First-principles data

crystal	space group	functional	result
cabriite (Pd$_2$CuSn)	-	GGA-PBEsol	unit cell volume (Z = 4) 241.6 Å³
rock-salt MgS	Fm-3m	PET-OMAD-S (machine-learned potential)	unit cell volume (8 atoms) 138.8 Å³; volume per atom 17.35 Å³
Cu2FeSiSe4	I-42m	r²SCAN	volume of the conventional unit cell 336.8 Å³; number of atoms in the cell 16
rhombohedral Y$_3$MnCo$_8$ intermetallic	R$\bar{3}$m	r²SCAN	volume of the conventional unit cell (hexagonal axes) 535.7 Å³; number of formula units Z 3
MgCdSnSe3	Cm	GGA-PBEsol	volume of the unit cell (12 atoms) 277.2 Å³
AgCu8	R-3	PET-OMAD-S (machine-learned potential)	unit cell volume (hexagonal axes, Z = 3) 323.1 Å³; volume per atom 11.96 Å³
orthorhombic IrSn intermetallic	Cmcm	OFR2	cell volume (8 atoms) 153.8 Å³
Al6N2P2SbAs	P1	HSE	volume of the unit cell (12 atoms) 213.8 Å³
tetragonal Lu$_2$PdAg intermetallic	P4/mmm	HSE03	cell volume V (Z = 1) 86.67 Å³
tetragonal cerium disulfide	P4/nmm	GGA-PBEsol	conventional cell volume 120.8 Å³; number of atoms in the cell 6; volume per atom 20.14 Å³
ZnBeAlPN4	P21/c	r²SCAN	volume of the unit cell 304.0 Å³; number of atoms in the cell 32; volume per atom 9.500 Å³
orthorhombic lead zinc sulfide Pb$_2$ZnS$_3$	Cmcm	HSE	volume of the unit cell 570.1 Å³; number of atoms in the cell 24